Calculated properties

RbKNaTiOF5 (space group Imm2); SevenNet-l3i5 (machine-learned potential) (remark: without LO-TO splitting); highest optical phonon frequency at Γ: 869 cm-1